Simulation summary

* orthorhombic barium zirconium telluride (BaZrTe3) (Pnma, no. 62): HSE06 calculated least direct gap 0.29 eV, calculated band gap with spin-orbit coupling 0.16 eV